Crystal  Symmetry  Method  Refractive index from the HSE06 hybrid functional  Birefringence at the HSE06 level  expt.
H2 P2 Pt1  #61  HSE06, on the structure from r²SCAN+rVV10, of the electrons alone, at long wavelengths  2.946  0.299  -
K3Na(SO4)2  P-3m1  HSE06, on the structure from r²SCAN, of the electrons alone, at long wavelengths  1.493  0.012  refractive index 1.498 (aphthitalite, at 589 nm, along c), size of the birefringence 0.006 (glaserite)
Na1 P3 Si2  #36  HSE06, on the structure from r²SCAN+rVV10, of the electrons alone, at long wavelengths  2.887  0.182  -
Ba5 O28 Rb4 W7  #3  HSE06, on the structure from r²SCAN, of the electrons alone, at long wavelengths  1.680  0.012  -
C2 Na2 Pt1  #164  HSE06, on the structure from r²SCAN+rVV10, of the electrons alone, at long wavelengths  2.688  1.641  -